Calculated properties

1. germanium monoselenide (R-3m), positive charge carriers (holes): r²SCAN + SOC (remark: The undoped crystal's own electrons and holes change the coefficient by 10 μV/K or more up to 10¹⁹ per cm³ at 300 K, up to 10²⁰ at 600 K and up to 10²⁰ at 900 K, and the second set's often at heavier doping and lower temperature too. Those values, of which some even have their sign reversed, hang on the gap, and on giving electrons and holes the same relaxation time. r2SCAN usually makes a gap too narrow. HSE06 gives these bands a gap of 0.23 eV) thermopower at 300 K for a doping level of 1e+18 cm⁻³ -83 μV K⁻¹, thermopower at 300 K for a doping level of 1e+19 cm⁻³ 181 μV K⁻¹, thermopower at 300 K for a doping level of 1e+20 cm⁻³ 88 μV K⁻¹
2. FeNa₂Se₂ (Ibam): DFT (r2SCAN) Curie–Weiss θ 1400 K
3. SnSrS₃ (Pnma), antisite tin on the sulfur sublattice (Sn_{S}), site 4c at 0.47 0.25 0.1, in the growth that favours it most: r²SCAN with HSE06 band edges (remark: further charges may be stable) defect formation enthalpy with the Fermi energy at midgap 2.32 eV
4. La2Co2Si2C (C2/m): DFT (r2SCAN) average partial charge on lanthanum by Bader partitioning 1.51 e, average partial charge on cobalt by Bader partitioning -0.34 e, average partial charge on silicon by Bader partitioning -0.56 e, average partial charge on carbon by Bader partitioning -1.23 e
5. TiN(001) on top of ZrO₂(001) (baddeleyite structure): r²SCAN+rVV10 with HSE06 band edges barrier height ΦBn 0.77 eV [observed: TiN on ZrO2: Schottky barrier for electrons = 2 eV (film, in ZrO2/SrO/ZrO2 capacitor stack, approximate, internal photoemission)]
6. RbSe₃Br (R3m): MACE-MPA-0 (machine-learned potential) formation energy from the elements -0.42 eV per atom
7. 1T-hafnium disulphide (P-3m1), hafnium-site scandium (Sc_{Hf}), in the growth that favours it most: r²SCAN+rVV10 with HSE06 band edges defect formation enthalpy with the Fermi energy at midgap 0.35 eV
8. AgGeSbO₅ (C2/c), antisite antimony on the silver sublattice (Sb_{Ag}), in the growth that favours it most: r²SCAN with HSE06 band edges (remark: further charges may be stable) E_f(q = +2, EF = E_VBM) -1.39 eV
9. SnRh₄Hf₂Mg (R-3m): DFT (r2SCAN) electron occupation of the 5d subshell per hafnium atom 2.9, occupied Hf 5d band center relative to the Fermi level -3.35 eV, electron occupation of the 4d subshell per rhodium atom 8.4, occupied Rh 4d band center relative to the Fermi level -3.14 eV, electron occupation of the 5s subshell per tin atom 1.3, occupied Sn 5s band center relative to the Fermi level -8.91 eV
10. P42/mnm MgF2(110) on Pa-3 RuTe2(110): r²SCAN+rVV10 with HSE06 band edges ΔEv (film relative to the substrate) -5.85 eV, ΔEc (film relative to the substrate) 3.08 eV
11. SnZnAu₄Sc₂ (R-3m): hybrid DFT (HSE06) calculated band gap 0.00 eV
12. (1 0 0)-oriented PdCuS₂ surface (Pmna): DFT (r2SCAN) surface energy γ 0.71 J/m²
13. minyulite (KAl₂(PO₄)₂(OH)·4H₂O): r²SCAN+rVV10 density-of-states mass md* for holes 12 m_e, Nv at 300 K 1.1e+21 per cm³, ΔE(VB1–VB2) 0.00 eV
14. Ni₂NdSb₂ (I4/mmm): DFT (r2SCAN) hyperbolic spectral bandwidth Δ(ħω) 0.00 eV, ⟨ε2^inter⟩ (800–2500 nm) 27
15. C₁₀H₁₂ClN₃O (P-1): r²SCAN+rVV10 energy above the convex hull 151 meV/atom, cohesive energy of the solid 4.82 eV per atom, D_calc 1.51 g/cm³
16. Ag₂TeSeS₂ (Cc): r²SCAN+rVV10 zz component of the Te electric-field-gradient tensor in its principal axis system -28.7 ×10²¹ V/m², quadrupole asymmetry parameter for tellurium 0.35, zz component of the Se electric-field-gradient tensor in its principal axis system 43.2 ×10²¹ V/m², quadrupole asymmetry parameter for selenium 0.14